Simulation summary

SrCu2Al in P63/mmc
functional: r²SCAN
interband part of Im ε(ω) at a photon energy of 3 eV: 3.1
interband part of Im ε(ω) at a photon energy of 5 eV: 4.2